Simulation summary

WC run on Au₂CuIn (Pmmm, orthorhombic) finished: calculated band gap = 0.00 eV
r2SCAN+rVV10 run on TaO₂Cl (Pnma, orthorhombic) finished: mass per unit volume = 5.73 g/cm3, decomposition energy ΔEd (compound minus competing phases) = 21 meV per atom, cohesive energy of the solid = 6.51 eV/atom
HSE06+D3 run on CuBr (Cmme, orthorhombic) finished: magnetic moment per atom = 0.00 μ_B/atom
DFT (r2SCAN) run on Sr₂AsCl (R3̄m, rhombohedral) finished: calculated Kane energy EP of the lowest direct interband transition = 2.00 eV, calculated absorption onset relative to the band gap = 0.12 eV